- Ba1 Pt1 Te1 (P-6m2, #187): r²SCAN+rVV10 energy above hull (E_hull) 123 meV/atom, E_coh per atom 4.90 eV atom⁻¹, density of states at the Fermi energy 0.06 per eV per atom, band-structure Sommerfeld coefficient γ_band 0.42 mJ/(mol K²), ρ 8.89 g/cc, E_form (SOC) -1.244 eV atom⁻¹
- Au1 Pd1 Zn2 (P4/mmm, #123): r²SCAN energy above hull (E_hull) 6 meV/atom, E_coh per atom 3.02 eV atom⁻¹, density of states at the Fermi energy 0.32 per eV per atom, band-structure Sommerfeld coefficient γ_band 3.00 mJ/(mol K²), ρ 12.21 g/cc, E_form (SOC) -0.413 eV atom⁻¹
- Sr2ZnInN (P21/m): r²SCAN+rVV10 energy above hull (E_hull) 77 meV/atom, E_coh per atom 3.17 eV atom⁻¹, density of states at the Fermi energy 0.33 per eV per atom, band-structure Sommerfeld coefficient γ_band 3.95 mJ/(mol K²), ρ 4.84 g/cc
- Pd1 Ru1 Sc1 Zr1 (F-43m, #216): r²SCAN energy above hull (E_hull) 94 meV/atom, E_coh per atom 5.75 eV atom⁻¹, density of states at the Fermi energy 0.69 per eV per atom, band-structure Sommerfeld coefficient γ_band 6.52 mJ/(mol K²), ρ 8.16 g/cc
- Au3 Mg2 Sc1 (P-3m1, #164): r²SCAN energy above hull (E_hull) 8 meV/atom, E_coh per atom 3.67 eV atom⁻¹, density of states at the Fermi energy 0.42 per eV per atom, band-structure Sommerfeld coefficient γ_band 5.88 mJ/(mol K²), ρ 10.45 g/cc, E_form (SOC) -0.736 eV atom⁻¹
- B4 Co5 Zr2 (Fmmm, #69): r²SCAN energy above hull (E_hull) 105 meV/atom, E_coh per atom 5.91 eV atom⁻¹, density of states at the Fermi energy 0.42 per eV per atom, band-structure Sommerfeld coefficient γ_band 10.8 mJ/(mol K²), ρ 7.55 g/cc
- Fe1 Ni1 Pt2 (P4/mmm, #123): r²SCAN energy above hull (E_hull) 0.0 meV/atom, E_coh per atom 5.47 eV atom⁻¹, density of states at the Fermi energy 0.54 per eV per atom, band-structure Sommerfeld coefficient γ_band 5.08 mJ/(mol K²), ρ 15.49 g/cc, E_form (SOC) -0.292 eV atom⁻¹; vs experiment: density 15.39 g/cm³ (ferronickelplatinum, calculated from X-ray cell)
- Ba3 Si23 (Pm-3n, #223): r²SCAN energy above hull (E_hull) 54 meV/atom, E_coh per atom 4.47 eV atom⁻¹, density of states at the Fermi energy 0.45 per eV per atom, band-structure Sommerfeld coefficient γ_band 27.8 mJ/(mol K²), ρ 3.25 g/cc